Computed values

Within LDA, LiBS2 (space group P3m1) is found to have a unit cell volume (Z = 1) of 57.34 Å³ and a volume per atom of 14.33 Å³.

W5SbO20N (space group Cm) was studied in r2SCAN+U, where its unit-cell volume (54 atoms) equals 716.6 Å³ and its volume per atom equals 13.27 Å³.